First-principles data

Q: What does r2SCAN-L give for Au2Ag7 in P-62m?
A: The density of states within about 0.2 eV of the Fermi level is 0.247 states/eV per atom.

Q: What does optB88-vdW+U+SOC give for Gd2AgZn in P4/mmm (+2% biaxial strain in the (001) plane, other dimensions held)?
A: The density of states within about 0.2 eV of the Fermi level is 0.736 states/eV per atom, the largest spin moment on one atom is 6.980 μB and the largest orbital moment on one atom, in size is 0.005 μB.

Task: estimate the r2SCAN result for TiTaN in Pnma.
Answer: mean Bader charge (Ti) 1.53 e, mean Bader charge (Ta) 0.32 e and mean Bader charge (N) -1.85 e

Task: estimate the r2SCAN result for PdPt15Cu4 in P4/mmm.
Answer: nearest neighbours (Pt–Cu) 2.72 Å, nearest neighbours (Pt–Pt) 2.72 Å and nearest neighbours (Pd–Pt) 2.74 Å